According to r²SCAN, Sc2HfNbN4 in P2/m has a density of electronic states at εF of 0.32 per eV per atom.